Q: What does PBEsol give for the (11-20) surface plane of SnCdPbS3 in P3m1 (8.1 Å thick film)?
A: The E_surf is 0.3 J m-2.

Task: estimate the r2SCAN+U result for NiGeF6 in R-3.
Answer: electron band mass 9.40 m0